First-principles data

crystal	symmetry	method	result
orthorhombic Al$_8$Au$_5$La$_2$Si$_2$	Cmmm	r2SCAN	unscreened plasma energy of free electrons 4.60 eV; least unscreened plasma energy over polarisations 2.91 eV; lowest plasmon 14.59 eV; plasmonic quality −ε1/ε2 at 633 nm 0.31; sunlight absorbed by an opaque piece 39 %; daylight through a 10 nm film 41 %
orthorhombic CoFeP$_2$V$_2$	Pmc2$_1$	r2SCAN	log moment slope with log volume 11.1; hydrostatic bulk modulus 210 GPa